Calculated properties

MS1 predicts that PdCu$_4$Sn (F$\bar{4}$3m, No. 216) has a unit cell volume (24 atoms) of 320.4 Å³ and a volume per atom of 13.35 Å³.
DFT (r2SCAN) gives Tl$_3$VO$_4$ (thallium(I) orthovanadate) (P4$_1$, No. 76) a unit cell volume of 626.9 Å³ and a number of formula units Z of 4.
DFT (r2SCAN) gives Pd (palladium) (Fm$\bar{3}$m, No. 225) a unit cell volume (4 atoms) of 59.94 Å³.
DFT (r2SCAN) gives TiNiP$_2$ (P4/nmm, No. 129) a unit cell volume (8 atoms) of 103.8 Å³.
DFT (PBE) gives LaLuGa$_2$O$_6$ (P4/mmm, No. 123) a unit cell volume (10 atoms) of 115.1 Å³.
rev-vdW-DF2 predicts that SnPt$_2$Se$_6$ (C2/m, No. 12) has a unit cell volume of 423.2 Å³, a number of atoms in the cell of 18 and a volume per atom of 23.51 Å³.
DFT (PBEsol) predicts that B$_3$AlN$_2$P$_2$ (P3m1, No. 156) has a unit cell volume (8 atoms) of 79.50 Å³.
DFT (r2SCAN) predicts that MgAgZn$_2$ (I$\bar{4}$m2, No. 119) has a unit cell volume of 128.4 Å³, a number of formula units Z of 2 and a volume per atom of 16.05 Å³.
DFT (r2SCAN) gives CaZn$_2$Cu$_3$ (Cmmm, No. 65) a unit cell volume of 188.2 Å³ and a number of atoms in the cell of 12.
DFT (PBEsol) predicts that MgZn3O4 (C2/m) has a unit cell volume (32 atoms) of 397.0 Å³.
BEEF-vdW gives Sr$_2$Cu$_3$O$_5$ (Cmmm, No. 65) a unit cell volume (20 atoms) of 278.2 Å³.
HSEsol predicts that TlCaBr$_3$ (thallium calcium bromide) (Cmcm, No. 63) has a unit cell volume of 633.8 Å³, a number of formula units Z of 4 and a volume per atom of 31.69 Å³.
BEEF-vdW gives Ti$_2$Co$_3$Al (R$\bar{3}$m, No. 166) a unit cell volume (hexagonal axes, 18 atoms) of 232.6 Å³ and a volume per atom of 12.92 Å³.
DFT (r2SCAN) gives TaTcIrAl (P4/nmm, No. 129) a unit cell volume of 118.9 Å³, a number of formula units Z of 2 and a volume per atom of 14.87 Å³.
SevenNet-l3i5 (machine-learned potential) predicts that Ti$_2$CuNiAl$_8$ (P4/mmm, No. 123) has a unit cell volume (12 atoms) of 213.0 Å³.
MACE-MPA-0 (machine-learned potential) predicts that V$_2$MoAl (Immm, No. 71) has a unit cell volume (Z = 2) of 113.8 Å³.